According to r2SCAN+rVV10, Ba2Sr3Sb4 (P21/c) has an E_above_hull of 0.0 meV/atom, a cohesive energy Ec of 3.68 eV/atom, a volumetric mass density of 5.11 g/cc and a formation energy per atom including spin-orbit coupling of -1.296 eV/atom.